Calculated properties

titanium(III) nitride (space group P63/mmc, hexagonal), Cl on the N site, 1 in every 18 substituted; DFT (PBE) (remark: doubtful: it includes the strain energy of another functional's geometry); energy of substitution: 4.09 eV
PtBiTe (space group P213), Se substituting for Te, 1 in 8; r2SCAN meta-GGA; energy of substitution: 0.04 eV